Calculated properties

With r2SCAN meta-GGA, we obtain for rhombohedral copper hafnium sulfide (Cu4Hf7S16) [R3m, rhombohedral] a mean Bader basin volume (Cu) of 13.8 Å³, a mean Bader basin volume (Hf) of 12.2 Å³ and a mean Bader basin volume (S) of 26.1 Å³.
Calculations on monoclinic SrCa6Rh intermetallic [C2/c, monoclinic] with r2SCAN meta-GGA yield a mean Bader basin volume (Sr) of 44.1 Å³, a mean Bader basin volume (Ca) of 34.1 Å³ and a mean Bader basin volume (Rh) of 73.2 Å³.
Calculations on monoclinic rubidium oxide (Rb8O5) [C2/m, monoclinic] with r2SCAN+rVV10 yield a mean Bader basin volume (Rb) of 30.0 Å³ and a mean Bader basin volume (O) of 22.0 Å³.
Calculations on triclinic La2Ru2In3 intermetallic [P-1, triclinic] with r2SCAN meta-GGA yield a mean Bader basin volume (La) of 23.2 Å³, a mean Bader basin volume (Ru) of 23.6 Å³ and a mean Bader basin volume (In) of 23.5 Å³.
Calculations on monoclinic manganic sulfate [C2/c, monoclinic] with r2SCAN+U yield a mean Bader basin volume (Mn) of 8.7 Å³, a mean Bader basin volume (S) of 3.5 Å³ and a mean Bader basin volume (O) of 15.2 Å³.
With r2SCAN meta-GGA, we obtain for tetragonal lithium iridium antimonide (LiIrSb) [P4/nmm, tetragonal] a mean Bader basin volume (Li) of 3.5 Å³, a mean Bader basin volume (Ir) of 21.9 Å³ and a mean Bader basin volume (Sb) of 29.6 Å³.
With r2SCAN meta-GGA, we obtain for Zr3Al5 [Cmcm] a mean Bader basin volume (Zr) of 17.0 Å³ and a mean Bader basin volume (Al) of 19.1 Å³.
With r2SCAN meta-GGA, we obtain for monoclinic manganese palladium arsenide (MnPdAs) [P2_1/m, monoclinic] a mean Bader basin volume (Mn) of 10.9 Å³, a mean Bader basin volume (Pd) of 17.6 Å³ and a mean Bader basin volume (As) of 18.5 Å³.
With r2SCAN+U, we obtain for trigonal cesium lithium plutonium bromide (Cs3Li2PuBr9) [P-3m1, trigonal] a mean Bader basin volume (Cs) of 40.6 Å³, a mean Bader basin volume (Li) of 4.1 Å³, a mean Bader basin volume (Pu) of 19.0 Å³ and a mean Bader basin volume (Br) of 41.6 Å³.
With r2SCAN meta-GGA, we obtain for monoclinic calcium europium iridium oxide (CaEu2IrO6) [P2_1/c, monoclinic] a mean Bader basin volume (Ca) of 10.8 Å³, a mean Bader basin volume (Eu) of 16.0 Å³, a mean Bader basin volume (Ir) of 11.4 Å³ and a mean Bader basin volume (O) of 13.0 Å³.
With r2SCAN meta-GGA, we obtain for monoclinic strontium magnesium rhenium nitride (Sr2MgReN4) [P2_1/m, monoclinic] a mean Bader basin volume (Sr) of 17.1 Å³, a mean Bader basin volume (Mg) of 5.4 Å³, a mean Bader basin volume (Re) of 13.1 Å³ and a mean Bader basin volume (N) of 17.3 Å³.
With r2SCAN meta-GGA, we obtain for tetragonal Ba2Mn2OSe2F2 [I4/mmm, tetragonal] a mean Bader basin volume (Ba) of 24.1 Å³, a mean Bader basin volume (Mn) of 11.5 Å³, a mean Bader basin volume (O) of 14.1 Å³, a mean Bader basin volume (Se) of 32.0 Å³ and a mean Bader basin volume (F) of 14.7 Å³.
With r2SCAN meta-GGA, we obtain for orthorhombic rubidium tantalum tungsten oxide (RbTaWO6) [Ima2, orthorhombic] a mean Bader basin volume (Rb) of 29.3 Å³, a mean Bader basin volume (Ta) of 8.9 Å³, a mean Bader basin volume (W) of 8.9 Å³ and a mean Bader basin volume (O) of 15.3 Å³.
With r2SCAN meta-GGA, we obtain for rhombohedral sodium calcium iridium oxide (NaCa3IrO6) [R-3c, rhombohedral] a mean Bader basin volume (Na) of 7.5 Å³, a mean Bader basin volume (Ca) of 11.7 Å³, a mean Bader basin volume (Ir) of 10.9 Å³ and a mean Bader basin volume (O) of 13.9 Å³.
Calculations on orthorhombic Y3Au intermetallic [Pnma, orthorhombic] with r2SCAN meta-GGA yield a mean Bader basin volume (Y) of 24.6 Å³ and a mean Bader basin volume (Au) of 42.5 Å³.
With r2SCAN+rVV10, we obtain for monoclinic gallium aluminum sulfide (GaAlS3) [P2_1/m, monoclinic] a mean Bader basin volume (Ga) of 12.3 Å³, a mean Bader basin volume (Al) of 5.6 Å³ and a mean Bader basin volume (S) of 28.8 Å³.
Calculations on orthorhombic Fe3Rh4Al intermetallic [Pmmm, orthorhombic] with r2SCAN meta-GGA yield a mean Bader basin volume (Fe) of 10.2 Å³, a mean Bader basin volume (Rh) of 17.7 Å³ and a mean Bader basin volume (Al) of 5.3 Å³.
With r2SCAN meta-GGA, we obtain for Ta3V3C [Fd-3m] a mean Bader basin volume (Ta) of 16.2 Å³, a mean Bader basin volume (V) of 13.2 Å³ and a mean Bader basin volume (C) of 11.5 Å³.
Calculations on tetragonal strontium manganese titanium oxide (Sr2MnTiO6) [P4/mmm, tetragonal] with r2SCAN+U yield a mean Bader basin volume (Sr) of 15.0 Å³, a mean Bader basin volume (Mn) of 6.5 Å³, a mean Bader basin volume (Ti) of 6.6 Å³ and a mean Bader basin volume (O) of 11.9 Å³.
With r2SCAN+rVV10, we obtain for monoclinic rubidium lead uranium selenide (Rb2Pb2USe6) [C2/m, monoclinic] a mean Bader basin volume (Rb) of 29.5 Å³, a mean Bader basin volume (Pb) of 26.1 Å³, a mean Bader basin volume (U) of 18.9 Å³ and a mean Bader basin volume (Se) of 37.9 Å³.
With r2SCAN+rVV10, we obtain for trigonal rubidium silver niobium bromide (RbAgNbBr6) [P-31c, trigonal] a mean Bader basin volume (Rb) of 29.5 Å³, a mean Bader basin volume (Ag) of 20.4 Å³, a mean Bader basin volume (Nb) of 13.5 Å³ and a mean Bader basin volume (Br) of 39.2 Å³.
With r2SCAN meta-GGA, we obtain for tetragonal LaRh4Ir2 intermetallic [I4/mmm, tetragonal] a mean Bader basin volume (La) of 17.9 Å³, a mean Bader basin volume (Rh) of 15.7 Å³ and a mean Bader basin volume (Ir) of 17.0 Å³.
Calculations on tetragonal strontium ruthenium silicide (SrRu2Si2) [I4/mmm, tetragonal] with r2SCAN meta-GGA yield a mean Bader basin volume (Sr) of 17.5 Å³, a mean Bader basin volume (Ru) of 20.8 Å³ and a mean Bader basin volume (Si) of 16.3 Å³.
Calculations on Li5SbS3I2 [Pnnm] with r2SCAN meta-GGA yield a mean Bader basin volume (Li) of 4.0 Å³, a mean Bader basin volume (Sb) of 29.1 Å³, a mean Bader basin volume (S) of 37.0 Å³ and a mean Bader basin volume (I) of 53.4 Å³.